Computed values

With the RPA on formation and cohesion (on r²SCAN's orbitals), we obtain for rhombohedral Ba2Sn2Te (R-3m) a cohesive energy by the RPA of 3.72 eV per atom.
Calculations on ZrTi2Al5 (I4/mmm) with the RPA on formation and cohesion (on r²SCAN's orbitals) yield a cohesive energy by the RPA of 4.39 eV per atom.